First-principles data

When Rb2AlB3O7 (P21/c) (temperature: 300) is calculated with Boltzmann equation in r2SCAN, the average frequency-normalised phonon broadening at room temperature at the r2SCAN level is 6.2 % and the r2SCAN coherence fraction κ_C/(κ_P + κ_C) at room temperature is 59 %.